Calculated properties

## Ba2YO4 [I4/mmm]
r2SCAN results
bulk modulus B$_{0}$: 90 GPa